Calculations on CaCu2Ge2 (I4/mmm) with r2SCAN yield an elastic constant (C11) of 166 GPa, an elastic constant (C12) of 26.1 GPa, an elastic constant (C13) of 63.2 GPa, an elastic constant (C33) of 159 GPa, an elastic constant (C44) of 44.9 GPa and an elastic constant (C66) of 32.6 GPa. Calculations on Cd_{i} in hexagonal CdSe with r2SCAN+rVV10 with HSE06 band edges (remark: further charges may be stable) yield a zero phonon line (hole capture at charge +1) of 1.33 eV, a relaxation energy (hole capture at charge +1) of 0.44 eV, a mean phonon energy (hole capture at charge +1) of 15 meV, a lower bound on the Huang Rhys factor (hole capture at charge +1) of 28.9, a classical barrier to nonradiative capture (hole capture at charge +1) of 0.45 eV and an emission peak if radiative (hole capture at charge +1) of 0.89 eV.